1. AgCu<sub>2</sub>PS<sub>4</sub> [No. 31]: r²SCAN Frohlich binding (hole) 15 meV, Frohlich binding (electron) 9 meV
2. Sr2ScSbO6 [P21/c]: r²SCAN Frohlich binding (hole) 345 meV, Frohlich binding (electron) 158 meV
3. kesterite silver zinc tin sulfide: r²SCAN Frohlich binding (hole) 24 meV, Frohlich binding (electron) 12 meV
4. magnesium cyanamide (MgCN<sub>2</sub>) [No. 166]: r²SCAN Frohlich binding (hole) 235 meV, Frohlich binding (electron) 195 meV
5. sulvanite Cu<sub>3</sub>NbTe<sub>4</sub> [No. 215]: r²SCAN Frohlich binding (hole) 1 meV, Frohlich binding (electron) 2 meV
6. BaGe<sub>7</sub>P<sub>12</sub> [No. 148]: r²SCAN Frohlich binding (hole) 9 meV, Frohlich binding (electron) 11 meV